First-principles data

At the r2SCAN+rVV10 level, BaCaLuSn2Se (space group Pmmn, orthorhombic) shows a conventional cell volume of 359.5 Å³, a number of atoms in the cell of 12 and a volume per atom of 29.96 Å³.